{"formula": "Li2SrPbO4", "sg": "I-42m, No. 121", "xc": "r²SCAN", "electron density of states mass [m_e]": 0.58, "effective density of conduction states at 300 K [per cm³]": 1.1e+19, "distance to the next conduction band [eV]": 4.11, "hole mass [m_e]": 2.8, "hole density of states mass [m_e]": 5.3, "effective density of valence states at 300 K [per cm³]": 3e+20}
{"formula": "C4H7CdIN2OS2", "sg": "P21/c", "xc": "r2SCAN+rVV10", "electron density of states mass [m_e]": 5.9, "effective density of conduction states at 300 K [per cm³]": 3.6e+20, "distance to the next conduction band [eV]": 0.00, "hole mass [m_e]": 1.2, "hole density of states mass [m_e]": 3.9, "effective density of valence states at 300 K [per cm³]": 1.9e+20}
{"formula": "CsSrTmBr6", "sg": "P312, No. 149", "xc": "r2SCAN+rVV10", "electron density of states mass [m_e]": 7.2, "effective density of conduction states at 300 K [per cm³]": 4.8e+20, "distance to the next conduction band [eV]": 0.01, "hole mass [m_e]": 10, "hole density of states mass [m_e]": 11, "effective density of valence states at 300 K [per cm³]": 8.8e+20}
{"formula": "Zn5In2Te8", "sg": "I-4m2, No. 119", "xc": "r2SCAN+rVV10", "electron density of states mass [m_e]": 0.21, "effective density of conduction states at 300 K [per cm³]": 2.3e+18, "distance to the next conduction band [eV]": 0.02, "hole mass [m_e]": 0.59, "hole density of states mass [m_e]": 0.94, "effective density of valence states at 300 K [per cm³]": 2.3e+19}
{"formula": "CsUI6", "sg": "R-3, No. 148", "xc": "r2SCAN+U", "electron density of states mass [m_e]": 8.5, "effective density of conduction states at 300 K [per cm³]": 6.2e+20, "distance to the next conduction band of its spin [eV]": 0.00, "hole mass [m_e]": 7.0, "hole density of states mass [m_e]": 11, "effective density of valence states at 300 K [per cm³]": 9.1e+20}
{"formula": "Sr2Sn3O8", "sg": "P63mc, No. 186", "xc": "r²SCAN", "electron density of states mass [m_e]": 0.37, "effective density of conduction states at 300 K [per cm³]": 5.6e+18, "distance to the next conduction band [eV]": 0.90, "hole mass [m_e]": 8.3, "hole density of states mass [m_e]": 17, "effective density of valence states at 300 K [per cm³]": 1.7e+21}
{"formula": "Ca6PN2Br3", "sg": "C2/m, No. 12", "xc": "r²SCAN", "electron density of states mass [m_e]": 1.5, "effective density of conduction states at 300 K [per cm³]": 4.8e+19, "distance to the next conduction band [eV]": 0.34, "hole mass [m_e]": 12, "hole density of states mass [m_e]": 14, "effective density of valence states at 300 K [per cm³]": 1.3e+21}
{"formula": "Cs2NaCeF6", "sg": "Fm-3m, No. 225", "xc": "r2SCAN+U", "electron density of states mass [m_e]": 39, "effective density of conduction states at 300 K [per cm³]": 6e+21, "distance to the next conduction band of its spin [eV]": 0.00, "distance to the conduction bottom of the other spin [eV]": 0.70, "hole density of states mass [m_e]": 33, "effective density of valence states at 300 K [per cm³]": 4.8e+21}
{"formula": "MnInCrS4", "sg": "Imma, No. 74", "xc": "r²SCAN", "electron density of states mass [m_e]": 1.2, "effective density of conduction states at 300 K [per cm³]": 3.5e+19, "distance to the next conduction band of its spin [eV]": 0.00, "hole mass [m_e]": 0.91, "hole density of states mass [m_e]": 1.6, "effective density of valence states at 300 K [per cm³]": 5.2e+19}
{"formula": "Na3Sc3UTe8", "sg": "R-3m, No. 166", "xc": "r2SCAN+rVV10", "electron density of states mass [m_e]": 2.6, "effective density of conduction states at 300 K [per cm³]": 1e+20, "distance to the next conduction band of its spin [eV]": 0.24, "hole mass [m_e]": 0.81, "hole density of states mass [m_e]": 1.5, "effective density of valence states at 300 K [per cm³]": 4.5e+19}
{"formula": "Sn2P2S6", "sg": "C2/m", "xc": "r2SCAN+rVV10", "electron density of states mass [m_e]": 0.77, "effective density of conduction states at 300 K [per cm³]": 1.7e+19, "distance to the next conduction band [eV]": 0.84, "hole mass [m_e]": 0.66, "hole density of states mass [m_e]": 1.5, "effective density of valence states at 300 K [per cm³]": 4.4e+19}
{"formula": "C4H8Br2CuN2O4", "sg": "C2/c, No. 15", "xc": "r2SCAN+rVV10", "electron density of states mass [m_e]": 10, "effective density of conduction states at 300 K [per cm³]": 8e+20, "distance to the next conduction band of its spin [eV]": 0.00, "hole mass [m_e]": 11, "hole density of states mass [m_e]": 11, "effective density of valence states at 300 K [per cm³]": 8.7e+20}
{"formula": "LiCa2Zn2P3", "sg": "P63/mmc, No. 194", "xc": "r²SCAN", "electron density of states mass [m_e]": 0.61, "effective density of conduction states at 300 K [per cm³]": 1.2e+19, "distance to the next conduction band [eV]": 0.00, "hole mass [m_e]": 0.47, "hole density of states mass [m_e]": 0.74, "effective density of valence states at 300 K [per cm³]": 1.6e+19}
{"formula": "Ba3V2S8", "sg": "R-3m, No. 166", "xc": "r2SCAN+rVV10", "electron density of states mass [m_e]": 5.6, "effective density of conduction states at 300 K [per cm³]": 3.3e+20, "distance to the next conduction band [eV]": 0.16, "hole mass [m_e]": 0.74, "hole density of states mass [m_e]": 1.6, "effective density of valence states at 300 K [per cm³]": 5e+19}
{"formula": "CsKPdTe2", "sg": "Imm2", "xc": "r2SCAN+rVV10", "electron density of states mass [m_e]": 2.0, "effective density of conduction states at 300 K [per cm³]": 7.1e+19, "distance to the next conduction band [eV]": 2.21, "hole mass [m_e]": 0.68, "hole density of states mass [m_e]": 0.94, "effective density of valence states at 300 K [per cm³]": 2.3e+19}
{"formula": "MgTa2S4", "sg": "Imm2, No. 44", "xc": "r²SCAN", "electron density of states mass [m_e]": 1.4, "effective density of conduction states at 300 K [per cm³]": 4.4e+19, "distance to the next conduction band [eV]": 0.82, "hole mass [m_e]": 0.57, "hole density of states mass [m_e]": 0.60, "effective density of valence states at 300 K [per cm³]": 1.2e+19}